CaS₂ (space group No. 71) was studied in LAK, where its volume of the unit cell (6 atoms) equals 144.1 Å³ and its volume per atom equals 24.02 Å³. chalcopyrite InLiTe₂ (space group No. 122) was studied in r²SCAN, where its unit cell volume equals 534.1 Å³, its number of formula units Z equals 4 and its volume per atom equals 33.38 Å³. Within GGA-PBEsol, Nb₇Si (space group No. 139) is found to have a unit cell volume of 270.8 Å³ and a number of atoms in the cell of 16. LaMn2TaO6 (space group P21) was studied in r²SCAN+U, where its unit-cell volume (Z = 2) equals 248.8 Å³ and its volume per atom equals 12.44 Å³.